DFT results

At the LAK level, Sc2GaY2N5 [I4/mmm] shows a cell volume V (Z = 2) of 257.8 Å³. At the MEAM (force field) level, MnCo2Ni9 [P4/mmm] shows a volume of the unit cell (Z = 1) of 133.0 Å³. At the r²SCAN level, Co11AuGa24 [I4/mmm] shows a cell volume (72 atoms) of 1081 Å³. According to r2SCAN+rVV10, KTlWO4 [Pnma] has a cell volume V (Z = 4) of 512.7 Å³. At the M06-SX level, Ac2SeTeH2 [P-3m1] shows a unit-cell volume of 144.8 Å³ and a number of atoms in the cell of 6. According to HSE, In5P2Bi3 [I-4m2] has a unit-cell volume (20 atoms) of 655.5 Å³. According to r²SCAN, LaFeCoB2 [I-4m2] has a unit-cell volume of 133.9 Å³ and a number of atoms in the cell of 10. At the r²SCAN level, Bi2O2Se [I4/mmm] shows a unit cell volume of 186.6 Å³ and a number of atoms in the cell of 10. According to MACE-MPA-0 (machine-learned potential), Zn2Ge2SbAs3 [C2] has a volume of the conventional unit cell of 397.4 Å³ and a number of atoms in the cell of 16. According to r²SCAN, AlSn2F7 [C2/m] has a cell volume V of 311.4 Å³ and a number of atoms in the cell of 20. At the r²SCAN level, PrH3 [C2/m] shows a unit-cell volume (Z = 14) of 587.4 Å³. According to r²SCAN, Sn5SbTe4 [I4/mmm] has a volume of the conventional unit cell (Z = 2) of 630.4 Å³. At the HSE level, CuPtSb [F-43m] shows a cell volume V of 226.3 Å³ and a number of formula units Z of 4. At the GGA-PBE level, Ga5AlSb6 [C222] shows a cell volume V of 721.8 Å³ and a number of atoms in the cell of 24. At the r2SCAN+D4 level, Li4Ge(C6H4O2N)(C6H4O3N)3·4H2O [P1] shows a unit cell volume (Z = 1) of 704.9 Å³. At the PET-OMAD-S (machine-learned potential) level, B4P2BiSb [P3m1] shows a volume of the conventional unit cell (Z = 1) of 120.6 Å³.